According to r²SCAN, In2PAs (P3m1) has a volume of the conventional unit cell of 108.3 Å³ and a number of formula units Z of 1.
According to r²SCAN, LiGdIrH₆ (F4̄3m) has a cell volume V (36 atoms) of 340.2 Å³.
According to r2SCAN+D4, lithium formate monohydrate (LiCH₃O₃) has a cell volume V (Z = 4) of 296.9 Å³ and a volume per atom of 9.278 Å³.
According to r²SCAN, Mn₃GeC (Pm3̄m) has a volume of the conventional unit cell (Z = 1) of 63.90 Å³.
According to GAM, KCaTi₂O₆ (P4/mmm) has a volume of the unit cell of 121.9 Å³ and a number of formula units Z of 1.
According to GGA-PBEsol, AuCd-type NbPt has a conventional cell volume of 63.64 Å³ and a number of formula units Z of 2.
According to r2SCAN+D4, (Se₄S₄)(Cl₂)₄ (I4) has a unit-cell volume (Z = 2) of 1024 Å³ and a volume per atom of 32.00 Å³.
According to r²SCAN, Cs₄As₃Cl₃ (Cm) has a unit-cell volume (Z = 2) of 845.7 Å³.
According to DFT-LDA, CdHgSeTe (P3m1) has a cell volume of 122.3 Å³ and a number of formula units Z of 1.
According to r2SCAN+rVV10, BiGeSe₄ (P2/c) has a cell volume V of 684.5 Å³ and a number of formula units Z of 4.
According to r²SCAN, Ca₂Pd₇ZnP₃ (I4̄m2) has a unit cell volume of 433.9 Å³ and a number of formula units Z of 2.
According to GGA-PBEsol, Na2ZrTeO6 (R-3) has a unit cell volume (hexagonal axes, 30 atoms) of 359.1 Å³ and a volume per atom of 11.97 Å³.
At the r²SCAN level, CaRu3B2 (P6/mmm) shows a cell volume (6 atoms) of 78.56 Å³.
According to r²SCAN, In₂RuO₅ (Pnma) has a cell volume (32 atoms) of 385.3 Å³ and a volume per atom of 12.04 Å³.
According to GGA-PBEsol, Ag₄TiS₄ (I4̄2m) has a unit-cell volume of 376.8 Å³ and a number of formula units Z of 2.
At the GGA-PBE level, ZrTi₃O₈ (Pm) shows a conventional cell volume of 216.2 Å³, a number of atoms in the cell of 12 and a volume per atom of 18.02 Å³.
At the DFT-LDA level, PbCdS₂ (P4/mmm) shows a cell volume (Z = 1) of 88.84 Å³ and a volume per atom of 22.21 Å³.
At the MACE-MPA-0 (machine-learned potential) level, Al₃Bi₂SbO₆ (C2/m) shows a unit cell volume (Z = 2) of 329.4 Å³ and a volume per atom of 13.72 Å³.
At the OFR2 level, thiospinel CuRh₂S₄ shows a unit-cell volume of 931.8 Å³ and a number of formula units Z of 8.
At the r²SCAN level, CoTcF₆ (R3̄) shows a cell volume V (hexagonal axes, Z = 3) of 304.6 Å³.
According to r²SCAN, Sn₃CoNi₁₂ (P4/mmm) has a unit cell volume (Z = 1) of 194.0 Å³.
According to r2SCAN+D3(BJ), InAl4P3As2 (I-4m2) has a cell volume V (20 atoms) of 441.7 Å³.
According to r²SCAN, Ti₂MoAu (P4/mmm) has a conventional cell volume of 64.96 Å³, a number of formula units Z of 1 and a volume per atom of 16.24 Å³.
At the MEAM (force field) level, bcc Fe (Im-3m) shows a unit cell volume of 23.48 Å³, a number of atoms in the cell of 2 and a volume per atom of 11.74 Å³.